First-principles data

r2SCAN predicts that orthorhombic mercury zinc selenide HgZnSe2 (space group Pna21, orthorhombic) (temperature: 900, phases: crystal) has a crystal volume V at T = 900 K from ab initio MD of 26.66 Å³ per atom.